First-principles data

Calculations on SnSe₂ [Fd3̄m] with r2SCAN+rVV10 yield a CBM effective mass of 0.34 m_0. Experimentally, SnSe2 (trigonal, P-3m1) has an electron mass of 2.9 m_e (density-of-states).

With r2SCAN, we obtain for Nd₅Pm₃N₈ [R3̄m] a CBM effective mass of 0.12 m_0.

Calculations on GeAs₄Se₇ [P3̄m1] with r2SCAN+rVV10 yield a CBM effective mass of 0.25 m_0.

With r2SCAN, we obtain for Bi7Ta3O18 [C2/m] a CBM effective mass of 2.40 m_0.

Calculations on GaGeV₈S₁₆ [P4̄m2] with r2SCAN yield a CBM effective mass of 4.30 m_0.

Calculations on Mg2ZnCdTe4 [I-4] with r2SCAN yield a CBM effective mass of 0.16 m_0.

With r2SCAN+rVV10, we obtain for RbNCl [P21/c] a CBM effective mass of 14.00 m_0.

Calculations on CsK2CuO2 [Pnnm] with r2SCAN yield a CBM effective mass of 0.88 m_0.

Calculations on Mg2SnSi2O8 [C2/m] (on the lattice of Mg2SnGe2O8) with HSE06 yield a CBM effective mass of 0.37 m_0.

With r2SCAN+rVV10, we obtain for FrLuSe₂ [R3̄m] a CBM effective mass of 0.42 m_0.

With r2SCAN+D3(BJ)-ATM, we obtain for Ba₃SiSe₃SO [Cm] (remark: doubtful) a CBM effective mass of 0.82 m_0.

Calculations on C14H12N2O6 [P21/c] with r2SCAN+rVV10 yield a CBM effective mass of 8.40 m_0.